We ran DFT-r2SCAN on BaMgTa2O6 (Fm-3m) and found that its least plasma energy over polarisations is 5.03 eV, its share of sunlight that a flat surface absorbs is 27 %, its transmittance of daylight through a film 200 nm thick is 5 %, its reflectance at 633 nm is 89 %, its plasmonic quality −ε1/ε2 at 633 nm is 7.08 and its contrast of the reflectance between polarisations at 633 nm is 0 points.

We ran DFT-r2SCAN on LiPtIn2 (Fm-3m) and found that its least plasma energy over polarisations is 7.24 eV, its share of sunlight that a flat surface absorbs is 35 %, its plasmonic quality −ε1/ε2 at 633 nm is 0.00 and its reflectance at 633 nm is 38 %.